- HfNbS in Pnma: DFT (r2SCAN) unit cell volume (12 atoms) 199.4 Å³, volume per atom 16.62 Å³
- BaZr4N6 in Cmcm: DFT (r2SCAN) volume of the unit cell (44 atoms) 612.9 Å³